Simulation summary

[PET-MAD-S 1.6 (machine-learned potential)] BiCd3PAs2 (P-6m2, no. 187): unit cell volume (7 atoms) = 210.7 Å³, volume per atom = 30.10 Å³
[DFT-LDA] Ta3Nb3As3Sb2P (C2): unit cell volume (Z = 2) = 426.8 Å³
[PET-OMat-S (machine-learned potential)] Bi2O3 (P-421c): unit cell volume (20 atoms) = 373.2 Å³
[r2SCAN meta-GGA] SnPtO4 (Pnma, no. 62): unit cell volume = 614.4 Å³, number of atoms in the cell = 48, volume per atom = 12.80 Å³
[r²SCAN+rVV10] Ca2Li2SbAs (Pmc2_1, no. 26): unit cell volume = 268.2 Å³, number of atoms in the cell = 12
[mBEEF] Ba2ZnIn (P4/mmm): unit cell volume (Z = 1) = 149.2 Å³, volume per atom = 37.29 Å³
[r²SCAN+rVV10] BiCdAs (P3m1, no. 156): unit cell volume = 77.64 Å³, number of atoms in the cell = 3
[r2SCAN meta-GGA] B2 IrTi: unit cell volume (Z = 1) = 29.96 Å³, volume per atom = 14.98 Å³
[r2SCAN meta-GGA] Ag3Co6C (Fmmm, no. 69): unit cell volume (Z = 4) = 511.6 Å³
[SG4] Ti3MoRu2 (P4/mmm): unit cell volume = 87.33 Å³, number of atoms in the cell = 6, volume per atom = 14.55 Å³
[r²SCAN+rVV10] tin(II) chloride fluoride (SnClF) (Pnma, no. 62): unit cell volume (Z = 4) = 248.5 Å³, volume per atom = 20.71 Å³
[r2SCAN meta-GGA] Sn4C (P-3m1, no. 164): unit cell volume (80 atoms) = 2522 Å³
[HISS] ZnLuAg (P-62m, no. 189): unit cell volume (Z = 3) = 181.6 Å³
[r²SCAN+rVV10] AlKS2 (I-42d, no. 122): unit cell volume = 391.8 Å³, number of formula units Z = 4, volume per atom = 24.49 Å³
[DFT (PBEsol)] CuLaCa (Cmcm, no. 63): unit cell volume (12 atoms) = 350.7 Å³
[r²SCAN+rVV10] Au3KRb2Sb2 (R-3m, no. 166): unit cell volume (hexagonal axes) = 761.0 Å³, number of atoms in the cell = 24
[PET-OMAD-S (machine-learned potential)] Al2PtSc6 (P-62m, no. 189): unit cell volume = 188.8 Å³, number of formula units Z = 1
[DFT (PBE)] Mg2Cd2SeTe3 (Amm2): unit cell volume = 536.6 Å³, number of formula units Z = 2
[PET-OMat-S (machine-learned potential)] Ir3Co5RhTi3 (P2/m, no. 10): unit cell volume = 154.1 Å³, number of atoms in the cell = 12, volume per atom = 12.85 Å³
[DFT (PBEsol)] IrCs2Br5 (P4/mmm, no. 123): unit cell volume = 288.1 Å³, number of atoms in the cell = 8, volume per atom = 36.01 Å³
[r²SCAN-L] TiScN (P-6m2, no. 187): unit cell volume = 83.34 Å³, number of atoms in the cell = 6, volume per atom = 13.89 Å³
[r2SCAN meta-GGA] PtRhTi2Ge2 (P-6m2, no. 187): unit cell volume = 89.80 Å³, number of formula units Z = 1
[DFT-LDA] LuInC3N6 (R3c): unit cell volume (hexagonal axes, Z = 6) = 937.0 Å³, volume per atom = 14.20 Å³
[r2SCAN meta-GGA] SnSrCs2GeSe4 (Cm, no. 8): unit cell volume (Z = 2) = 613.9 Å³